DFT results

We ran r2SCAN on rhombohedral Ca2LaZn9 [R-3m, no. 166] and found that its real part of the dielectric function at 633 nm is -18 and its imaginary part of the relative permittivity at 633 nm is 20.

When trigonal LaScPt2Sn2 [P-3m1, no. 164] is calculated with r2SCAN, the (ρλ)_max (worst transport axis) is 22.8 ×10⁻¹⁶ Ω m².

When tetragonal SiGe7 [P-4m2, no. 115] (uniaxial strain ε = -1% along [110]) is calculated with PET-OMAD-S (machine-learned potential), the energy relative to the unstrained structure is 0.523 meV/atom and the uniaxial stress (tension positive) is -0.759 GPa.

When tetragonal HfAg2 [P4/nmm, no. 129] (2.5 GPa) is calculated with PET-OMat-S (machine-learned potential), the lowest zone-center optical phonon frequency (negative if imaginary) is 59.21 cm-1.

We ran r²SCAN+rVV10 on tetragonal Ag4MnTe4 [I-42m, no. 121] and found that its K_0 is 45 GPa.

We ran r²SCAN+U on La2Co2O7 [I-4] and found that its computed volume deformation potential of the minimum direct band gap is -0.26 eV, its d ln μ/d ln V of the magnetic moment μ is 0.43 and its incompressibility K is 130 GPa.

We ran HSE06 on hexagonal La3AlVS7 [P63, no. 173] and found that its computed bandgap is 2.58 eV.

We ran r²SCAN+rVV10 on rhombohedral GeSb6S10 [R-3m, no. 166] (-3% (0001) biaxial strain) and found that its a is 3.761 Å, its cell parameter along the c axis is 95.61 Å, its D_calc is 4.781 g/cc, its average distance from each atom to its closest neighbor is 2.664 Å, its shortest bond length from Ge to its first coordination sphere is 2.668 Å and its longest Ge bond length in the first coordination shell is 2.668 Å.

When AgAuTe [C2/m] is calculated with HSE06 + SOC, the undoped Seebeck coefficient α at 300 K (scattering rate ∝ DOS) is -7 uV/K, the undoped Seebeck coefficient α at 600 K (scattering rate ∝ DOS) is -18 uV/K and the undoped Seebeck coefficient α at 900 K (scattering rate ∝ DOS) is -31 uV/K.

We ran r2SCAN on tetragonal YCoC [P42/mmc, no. 131] and found that its phonon free energy F_ph(50 K) is 59 meV/atom, its phonon free energy F_ph(100 K) is 56 meV/atom, its phonon free energy F_ph(200 K) is 44 meV/atom, its phonon free energy F_ph(298 K) is 24 meV/atom, its phonon free energy F_ph(600 K) is -76 meV/atom and its phonon free energy F_ph(1000 K) is -265 meV/atom.

We ran r2SCAN on a (111) slab of monoclinic Ca2HfSnN4 [P2/m, no. 10] (terminated by 2 N, with Ca2HfSn beneath) and found that its surface energy per unit area is 1.03 J m-2.

When holes in orthorhombic potassium peroxide [Cmce, no. 64] is calculated with r²SCAN + SOC (remark: The holes are so heavy that they may hop rather than move in bands, which the calculation assumes), the thermopower at 900 K for a doping level of 1e+18 cm⁻³ is 914 uV/K, the thermopower at 900 K for a doping level of 1e+19 cm⁻³ is 716 uV/K, the thermopower at 900 K for a doping level of 1e+20 cm⁻³ is 518 uV/K and the thermopower at 900 K for a doping level of 1e+21 cm⁻³ is 319 uV/K.

We ran r²SCAN with HSE06 band edges on an O vacancy defect in orthorhombic tungsten trioxide [Pbcm, no. 57] (4d site at (0.5, 0.74, 0.25), at the chemical potential limit giving the lowest defect formation energy) (remark: further charges may be stable; The perfect crystal gains by a distortion that a defect or a carrier set off in another calculation, so it is probably unstable at 0 K, and these numbers are for the undistorted form) and found that its formation energy at the VBM for charge state +2 is -3.74 eV, its formation energy at the VBM for charge state +1 is -1.00 eV and its formation energy at the VBM for charge state 0 is 1.74 eV.

When tetragonal Hf6PdCu [I4/mmm, no. 139] is calculated with r2SCAN, the V/N is 19.7 A^3/atom.

We ran Meep, on r²SCAN with the gap of HSE06 on tetragonal Hg2ZnTe3 [I-4m2, no. 119] and found that its 248 nm extinction ratio as a wire-grid polarizer is 40.7 dB and its TM transmittance of the wire-grid polarizer at 248 nm is 42 %.

We ran r2SCAN on orthorhombic Nb2Zn3Al3 [Pmmm, no. 47] and found that its ε″ (interband, 0.5 eV) is 16, its ε″ (interband, 0.75 eV) is 16, its ε″ (interband, 1 eV) is 14, its ε″ (interband, 1.25 eV) is 13, its ε″ (interband, 1.5 eV) is 13 and its ε″ (interband, 2 eV) is 17.

When KNaZrSe3 [C2/c] is calculated with r²SCAN+rVV10, the Zr–Se nearest-neighbor distance is 2.49 Å, the Na–Se nearest-neighbor distance is 2.78 Å and the K–Se nearest-neighbor distance is 3.52 Å.

We ran r²SCAN+U on triclinic KTi8O16 [P-1, no. 2] and found that its electronic density of states at the Fermi level N(E_F) is 0.12 per eV per atom.

When rhombohedral CuTaO3 [R-3c, no. 167] is calculated with r²SCAN+U+rVV10, the net magnetic moment μ is 0.00 μ_B/atom.

When electrons in FeSe2 [Pa-3] is calculated with HSE06 + SOC, the thermopower at 600 K for a doping level of 1e+18 cm⁻³ is -475 uV/K, the thermopower at 600 K for a doping level of 1e+19 cm⁻³ is -280 uV/K and the thermopower at 600 K for a doping level of 1e+20 cm⁻³ is -113 uV/K.

We ran rev-vdW-DF2 on monoclinic gallium(III) sulfide [Cc, no. 9] (uniaxial strain ε = -1% along [010]) and found that its computed min. direct gap is 1.695 eV. Experimentally, unstrained Ga2S3 (Cc) has a band gap of 3.2 eV.

When orthorhombic V5Ru6Zn [Cmmm, no. 65] is calculated with r2SCAN, the d ln μ/d ln V of the magnetic moment μ is 5.53 and the incompressibility K is 255 GPa.

We ran r²SCAN+U on trigonal YCr2O6 [P-31m, no. 162] and found that its Y 4d projected DOS at the Fermi level (states/eV per Y atom) is 0.055, its Cr 3d projected DOS at the Fermi level (states/eV per Cr atom) is 0.61 and its O 2p projected DOS at the Fermi level (states/eV per O atom) is 0.20.

We ran r2SCAN on orthorhombic Ca3VN3 [Cmcm, no. 63] (remark: without LO-TO splitting) and found that its highest phonon wavenumber at q = 0 (without LO–TO splitting) is 776 cm-1.

When monoclinic Li4TiTcO6 [C2, no. 5] is calculated with HSE06, the computed bandgap is 3.11 eV.

We ran PBEsol on tetragonal Hf3Rh4Ni [P4/mmm, no. 123] (at the lattice parameters of Ti3Rh4Ni) (remark: doubtful: the average over energy may be far from the value at the Fermi level itself, and can even change the other way) and found that its density of states within about 0.2 eV of the Fermi energy is 0.433 states/eV per atom.

When non-crystalline boron-carbon-nitrogen-hydrogen (37 at.% B, 27 at.% C, 31 at.% N and 5 at.% H, ρ = 2.925 g/cm³) is calculated with r²SCAN+rVV10 (remark: a learned potential made the glass; the glass is under strong stress), the calculated pressure is 11.7 GPa.

When monoclinic Tl2SnS3 [C2/m, no. 12] is calculated with r²SCAN+rVV10, the average QTAIM atomic volume of Tl is 28.9 Å^3, the average QTAIM atomic volume of Sn is 18.1 Å^3 and the average QTAIM atomic volume of S is 29.0 Å^3.

When rhombohedral Na3LiPb3O8 [R-3m, no. 166] is calculated with r2SCAN, the V_zz(Na) is -0.33 ×10²¹ V/m², the Na quadrupolar asymmetry parameter η_Q is 0.47, the absolute value of the nuclear quadrupole coupling constant of sodium is 0.838 MHz, the maximum sodium nuclear quadrupole resonance (NQR) frequency is 0.434 MHz, the V_zz(Li) is 0.069 ×10²¹ V/m² and the Li quadrupolar asymmetry parameter η_Q is 0.00.

We ran DD-RSH-CAM on Sr vacancy in SrLaInO4 [Pca21] (remark: further charges may be stable) and found that its transition level ε(3+/2+) measured from the VBM is 1.65 eV, its transition level ε(3+/2+) measured down from the CBM is 3.86 eV, its transition level ε(2+/1-) measured from the VBM is 1.68 eV, its transition level ε(2+/1-) measured down from the CBM is 3.84 eV, its transition level ε(1-/2-) measured from the VBM is 2.10 eV and its transition level ε(1-/2-) measured down from the CBM is 3.42 eV.

When orthorhombic Cu2CdSiTe4 [Ama2, no. 40] is calculated with HSE06, the V/N is 28.4 A^3/atom.

We ran HSE06 on rhombohedral Yb2NiOs3 [R-3m, no. 166] and found that its computed bandgap is 0.00 eV.